With DFT (LDA), we obtain for orthorhombic intermetallic YNi4Ga [Cmmm, orthorhombic] a unit-cell volume of 157.6 Å³, a number of atoms in the cell of 12 and a volume per atom of 13.13 Å³.

Calculations on hexagonal palladium tungsten phosphide PdWP2 [P63/mmc, hexagonal] with DFT (LDA) yield a unit-cell volume (8 atoms) of 117.1 Å³ and a volume per atom of 14.64 Å³.

Calculations on trigonal ScGe2SbTe5 [P3m1, trigonal] with rVV10 yield a unit-cell volume of 274.6 Å³ and a number of formula units Z of 1.

With r2SCAN+SOC, we obtain for orthorhombic intermetallic AgAu [Pmma, orthorhombic] a unit-cell volume of 69.21 Å³ and a number of formula units Z of 2.

Calculations on VPtS4 [P2/m] with r2SCAN+rVV10 yield a unit-cell volume of 110.3 Å³ and a number of atoms in the cell of 6.

With SevenNet-0 (machine-learned potential), we obtain for monoclinic magnesium cadmium zinc oxide MgCdZn4O6 [Cm, monoclinic] a unit-cell volume (Z = 2) of 313.4 Å³.

Calculations on trigonal intermetallic VTa2 [P-3m1, trigonal] with PET-OMat-S (machine-learned potential) yield a unit-cell volume of 50.57 Å³ and a number of atoms in the cell of 3.

Calculations on orthorhombic barium strontium hafnium oxide BaSrHf2O6 [Imm2, orthorhombic] with MACE-MPA-0 (machine-learned potential) yield a unit-cell volume of 288.6 Å³, a number of formula units Z of 2 and a volume per atom of 14.43 Å³.

Calculations on tetragonal hafnium niobium silicide HfNb2Si2 [P4/mbm, tetragonal] with PET-OMat-S (machine-learned potential) yield a unit-cell volume of 166.1 Å³, a number of atoms in the cell of 10 and a volume per atom of 16.61 Å³.

With MACE-MPA-0 (machine-learned potential), we obtain for rhombohedral intermetallic YSc2Pd4In [R-3m, rhombohedral] a unit-cell volume (hexagonal axes) of 456.2 Å³ and a number of formula units Z of 3.

With DFT-r2SCAN, we obtain for orthorhombic intermetallic Ba6Cd2In [Fmmm, orthorhombic] a unit-cell volume of 1716 Å³ and a number of formula units Z of 4.

Calculations on tetragonal intermetallic MoVAl [I4mm, tetragonal] with PET-OMat-S (machine-learned potential) yield a unit-cell volume of 89.70 Å³ and a number of formula units Z of 2.

With DFT-PBEsol, we obtain for TaVCu6Zn4 [I4/mmm] a unit-cell volume (24 atoms) of 303.6 Å³ and a volume per atom of 12.65 Å³.

Calculations on rhombohedral aluminum gallium nitride AlGaN2 [R-3m, rhombohedral] with DFT-HSE06 yield a unit-cell volume (hexagonal axes) of 105.3 Å³ and a number of formula units Z of 3.

With MACE-MPA-0 (machine-learned potential), we obtain for tetragonal mercury barium iron oxide HgBa2FeO4 [P4/mmm, tetragonal] (remark: doubtful: it relaxed to a cell whose proportions differ from the given one's by over 8%) a unit-cell volume (Z = 1) of 166.9 Å³ and a volume per atom of 20.86 Å³.

Calculations on orthorhombic Cu4Y3Si3Ge [Imm2, orthorhombic] with SevenNet-0 (machine-learned potential) yield a unit-cell volume (22 atoms) of 375.6 Å³.